When MgIr5Zn6 (space group Immm, orthorhombic) is calculated with DFT (r2SCAN), the real part of the dielectric function at 633 nm is -5.0 and the Im(ε) at 633 nm is 23.

When 1L-WSSe (Se side down) on an In(001) electrode is calculated with r²SCAN+rVV10, the unrelaxed W_sep is 0.368 J m⁻², the vertical separation dz at the interface is 3.371 Å, the WF of the contact is 4.063 eV and the vacuum level with the sheet relative to that without it is 0.775 eV.

We ran DFT (r2SCAN) on BaCa3Se4 (space group P4/mmm, tetragonal) (pressurized to 2 GPa) and found that its lowest zone-centre optic mode frequency (negative when imaginary) is 47.33 cm⁻¹, its orientationally averaged electronic relative permittivity εr,∞ is 5.099, its polarization-averaged long-wavelength refractive index is 2.258 and its birefringence n∥ − n⊥ relative to the optic axis is 0.000.

When C4MnNS5 (space group C2/c, monoclinic) (pressurized to 2 GPa) is calculated with r²SCAN+rVV10, the theoretical direct gap Eg,dir is 1.326 eV.

When the (0001) PbSnTe2 surface (space group R-3m, rhombohedral) (outermost layer half a layer of Pb, subsurface Te, from the bulk band edges) is calculated with r²SCAN+rVV10, the surface ionization potential is 3.8 eV.

We ran r²SCAN+U on NpTaO4 (space group P2/c, monoclinic) and found that its abs(m_spin) on Np (SOC) is 3.29 Bohr magnetons.

We ran r²SCAN with HSE06 band edges on O vacancy in BaTa2O6 (space group P-31m) (in the growth that favours it most) and found that its ΔHf (EF = E_VBM + Eg/2) is 0.41 eV.

When S_P in Sr3(BO3)P (space group P63/mmc, hexagonal) (growth conditions most conducive to defect formation) is calculated with r²SCAN with HSE06 band edges (remark: further charges may be stable), the ΔHf (EF = E_VBM + Eg/2) is 0.31 eV.

When BaSrCa2Zn (space group P4/mmm, tetragonal) is calculated with DFT (r2SCAN), the heat of formation is 0.0 eV per atom.

We ran hybrid DFT (HSE06) on cesium tetrathiomolybdate (space group Pnma, orthorhombic) and found that its theoretical energy band gap is 2.5 eV.

We ran DFT (r2SCAN) on Sr2RhHfO6 (space group Fm-3m, cubic) and found that its energy width of the spin-wave spectrum is 245 meV.

We ran hybrid DFT (HSE06) on C10H14MnO12 (space group C2/c, monoclinic) and found that its theoretical lowest direct bandgap is 3.85 eV.

When V_Ba in Ba3W2O9 (space group R-3m, rhombohedral) (6c site at fractional coordinates (0, 0, 0.21), growth optimized for forming this defect) is calculated with r²SCAN with HSE06 band edges (remark: By its imaginary polar vibration the perfect crystal would distort at 0 K, and these numbers are for the undistorted form), the defect formation energy of the +1 charge state for EF at the valence band edge is 2.75 eV and the defect formation energy of the -2 charge state for EF at the valence band edge is 5.99 eV.

We ran DFT (r2SCAN) on Pd9Pb (space group Cmmm, orthorhombic) and found that its heat of formation is -0.1 eV per atom.

We ran hybrid DFT (HSE06) on V2Si (space group I4/mcm) and found that its theoretical energy band gap is 0.0 eV.

When Sr2U3S8 (space group C2/m) is calculated with r²SCAN+rVV10, the plasma energy ħω_p is 0.50 eV, the root-mean-square Fermi velocity is 1.01 ×10⁵ m/s, the product of resistivity and mean free path is 232 ×10⁻¹⁶ Ω m², the plasma frequency along the direction where it is lowest is 0.06 eV, the Drude plasma energy (maximum over directions) is 0.78 eV and the product of bulk resistivity and mean free path (ρ0λ) along the optimal axis is 108 ×10⁻¹⁶ Ω m².

When GeSeS (space group I212121) is calculated with r²SCAN+rVV10, the magnetic moment per atom is 0.0 μ_B/atom.

When AgZr2F11 (space group Ibam, orthorhombic) is calculated with DFT (r2SCAN), the hole mass parallel to the c-axis is 21 m_e and the effective mass of holes in the b direction is 32 m_e.

We ran r²SCAN+U+rVV10 on Fe(CO3)(O2) (space group P1, triclinic) and found that its stiffness coefficient c44 is 20.3 GPa, its stiffness coefficient c55 is 31.9 GPa, its stiffness coefficient c66 is 47.7 GPa, its stiffness coefficient c14 is -1.2 GPa, its stiffness coefficient c15 is 7.7 GPa and its stiffness coefficient c16 is -2.5 GPa.

We ran r²SCAN+U on NaUI4Cl2 (space group C2, monoclinic) and found that its heat of formation is -1.3 eV per atom.

When interstitial Ni in amorphous InGaZnO4 is calculated with hybrid DFT (HSE06) (remark: this method failed its lab check; a learned potential made the glass), the SD of the (+3/+2) level above EV over sites is 0.28 eV.

We ran DFT (r2SCAN) on TiGaAl2 (space group I4/mmm) and found that its optical reflectivity R at 450 nm is 53 %, its optical reflectivity R at 550 nm is 56 %, its optical reflectivity R at 633 nm is 50 % and its optical reflectivity R at 650 nm is 49 %.

We ran r²SCAN+rVV10 on the (001) PdRuTe4 surface (space group P21/c, monoclinic) and found that its surface formation energy is 0.7 J m⁻².

When ZnSi(BO3)2 (space group R-3, rhombohedral) is calculated with HSEsol, the theoretical lowest direct bandgap is 7.53 eV, the density is 4.36 g cm⁻³ and the signed distance to the hull of all other phases (positive above) is 98 meV/atom.

We ran DFT-PBEsol on BaSrGa4O8 (space group F-43m, cubic) (remark: doubtful: the cell and its end members may not have kept one structure) and found that its mixing enthalpy with respect to Fd-3m SrGa2O4 and Fd-3m BaGa2O4 is 5.561 meV/atom.

When Ca5VO6 (space group C2/m, monoclinic) is calculated with MACE-MPA-0 (machine-learned potential) (remark: not the ground state), the volume per atom is 14 Å3/atom.

We ran DFT (r2SCAN) on NaGdTiO4 (space group P4/nmm, tetragonal) and found that its ratio of bulk to shear moduli (K/G) is 2.21, its speed of longitudinal sound waves is 6.03 km/s, its transverse speed of sound is 3.21 km/s, its Debye velocity is 3.58 km/s, its Debye temperature TD is 459 K and its minimum lattice thermal conductivity is 1.3 W m-1 K-1.

We ran r²SCAN + spin-orbit coupling on positive charge carriers (holes) in Bi3AsTe6 (space group R3m, rhombohedral) (remark: The undoped crystal's own electrons and holes change the coefficient by 10 μV/K or more up to 10¹⁹ per cm³ at 300 K, up to 10²⁰ at 600 K and up to 10²⁰ at 900 K, and the second set's often at heavier doping and lower temperature too. Those values, of which some even have their sign reversed, hang on the gap, and on giving electrons and holes the same relaxation time. r2SCAN usually makes a gap too narrow. HSE06 gives these bands a gap of 0.07 eV) and found that its Seebeck coefficient at 300 K and a carrier concentration of 1e+18 cm⁻³ is 96 μV/K, its Seebeck coefficient at 300 K and a carrier concentration of 1e+19 cm⁻³ is 211 μV/K and its Seebeck coefficient at 300 K and a carrier concentration of 1e+20 cm⁻³ is 95 μV/K.

We ran hybrid DFT (HSE06) on the B_C–Si_C center in 4H-silicon carbide and found that its binding energy Eb ((B_C-Si_C)⁺¹ formed from B_C⁰ + Si_C⁺¹, positive means attraction) is 1.51 eV, its binding energy Eb ((B_C-Si_C)⁰ formed from B_C⁰ + Si_C⁰, positive means attraction) is 0.80 eV and its binding energy Eb ((B_C-Si_C)⁻¹ formed from B_C⁻¹ + Si_C⁰, positive means attraction) is 0.04 eV.

We ran DFT (r2SCAN) on iron monoaluminide (space group Imma, orthorhombic) and found that its nearest-neighbour spacing d(Fe–Fe) is 2.39 Å and its Fe–Al nearest-neighbor distance is 2.54 Å.

We ran DFT (r2SCAN) on RhPd2Al3 (space group P-3m1, trigonal) and found that its occupation n_4d per Rh atom is 8.6, its rhodium 4d band centre (filled states only, Fermi level at zero) is -3.07 eV, its occupation n_4d per Pd atom is 9.3, its palladium 4d band centre (filled states only, Fermi level at zero) is -4.28 eV, its occupation n_3p per Al atom is 2.1 and its aluminum 3p band centre (filled states only, Fermi level at zero) is -4.49 eV.

We ran r²SCAN+rVV10 on TlHgScBr6 (space group P312) and found that its electron effective mass m* is 1.20 m_e.